Calculated properties

Formula  Space group  System  Functional  Remark  Result
SnSi2Te6  No. 15  -  r2SCAN+rVV10  -  mean Bader effective charge Q_B of Sn 0.71 e; mean Bader effective charge Q_B of Si 0.75 e; mean Bader effective charge Q_B of Te -0.37 e
ZnRhLa6  No. 139  -  DFT (r2SCAN)  -  relative change in magnetic moment per unit volumetric strain, (dM/M)/(dV/V) 1.00; bulk modulus B 37.4 GPa
SrY2Ir9  R-3m  -  DFT (r2SCAN)  -  principal EFG component V_zz at the Sr site 7.27 ×10²¹ V/m²; (V_xx − V_yy)/V_zz at the Sr site 0.00; absolute value of the nuclear quadrupole coupling constant of strontium 53.6 MHz; highest NQR transition frequency for Sr 8.93 MHz; principal EFG component V_zz at the Y site 3.25 ×10²¹ V/m²; (V_xx − V_yy)/V_zz at the Y site 0.00
CuAgF6  No. 148  at a temperature of 600 K  DFT (r2SCAN)  -  50% thermal conductivity accumulation frequency 61 cm-1; 90% thermal conductivity accumulation frequency 182 cm-1
tungstia (WO3)  No. 14  O-site As, 4e site at (0.25, 0.18, 0.49), most favorable growth conditions for the defect  r2SCAN with HSE06 band edges  further charges may be stable  defect formation energy ΔH_D,q (q = +3, E_F = E_V) -5.48 eV
Ag2HgGeSeS3  Cm  -  DFT (r2SCAN)  -  piezoelectric stress coefficient e_33 maximized over crystal orientation 0.40 C/m²; max. longitudinal piezo coefficient d 10.6 pC/N; largest shear piezoelectric modulus d 20.5 pC/N; maximum g_33 over all directions 78.4 mV m/N; largest squared thickness coupling factor 1.6 %; highest electromechanical coupling k² in the thickness-shear mode 5.2 %
AuAg2SbS4  No. 31  -  r2SCAN shifted to the HSE06 gap  -  theoretical onset–gap separation (E_onset − E_gap) 0.06 eV; absorption threshold for vertical transitions at α = 10 μm⁻¹ 2.30 eV; α at 589 nm (direct transitions only) 7.7 per μm; ideal PCE at 0.5 μm absorber thickness (direct transitions only) 29.4 %
AuSn4SeS2  P2/m  -  DFT (r2SCAN)  -  real part of the dielectric function at 633 nm -4.0; dielectric loss factor ε″ at 633 nm wavelength 24
Au2InPdSb2  R3m  -  DFT (r2SCAN)  -  formation energy from the elements -0.08 eV/atom
C4H12Br6O4Ta2  No. 2  external pressure of 1.5 GPa  r2SCAN+D3(BJ)  doubtful  hole conductivity effective mass (directional harmonic mean) 3.376 m₀
ScFeRbF6  No. 5  -  hybrid DFT (HSE06)  -  theoretical minimum vertical gap between the valence and conduction bands 4.20 eV
Zr3Br4Cl2  P3m1  -  r2SCAN+rVV10  -  in-plane electron effective mass m*_ab 0.72 m₀; electron mass parallel to the c-axis 0.84 m₀
RhLa3  No. 63  -  DFT (r2SCAN)  -  J_s 0.021 T; spin polarization at the Fermi level 2 %
Ag2Ba2SeTeBr2  No. 99  -  SCAN  -  theoretical smallest direct gap 1.463 eV
Ag4Ba  No. 69  -  DFT (r2SCAN)  -  real part of the dielectric function at 633 nm -5.9; dielectric loss factor ε″ at 633 nm wavelength 13
CuZn2GaTe4  I-42m  -  Boltzmann equation in r2SCAN+rVV10  -  coherence fraction κ_C/(κ_P + κ_C) at room temperature from r2SCAN BTE calculations 1.07 %; ratio of largest to smallest principal lattice thermal conductivity at room temperature from the phonon Boltzmann equation at the r²SCAN level 1.01; minimum principal component of κ_ph(300 K) from the BTE at the r²SCAN level 12.98 W/(m K); average phonon linewidth-to-frequency ratio at room temperature from the Boltzmann transport equation with r2SCAN 1.00 %; isotropically averaged lattice contribution to the thermal conductivity at room temperature (vdW-corrected r2SCAN) 13.1 W/(m K)